Computed values

According to r2SCAN meta-GGA, tetragonal AuNpN (P4/nmm) has a unit cell volume (6 atoms) of 108.9 Å³.
At the r2SCAN meta-GGA level, orthorhombic Hf4Ti3Nb (Pmm2) shows a unit cell volume of 159.4 Å³, a number of atoms in the cell of 8 and a volume per atom of 19.93 Å³.
At the PET-OMat-S (machine-learned potential) level, Pt3Au2Ga2 (R-3m) shows a unit cell volume (hexagonal axes, Z = 3) of 357.7 Å³.
According to r2SCAN meta-GGA, orthorhombic MnCo4Ga3 (Pmmm) has a unit cell volume of 93.92 Å³ and a number of formula units Z of 1.